Simulation summary

r2SCAN run on Zr2GaN [P63/mmc] finished: distance to the convex hull = 69 meV per atom, atomisation energy per atom = 6.02 eV per atom, DOS at the Fermi level = 0.31 per eV per atom, band value of the electronic specific heat coefficient = 2.92 mJ/(mol K²), mass density = 6.86 g/cm³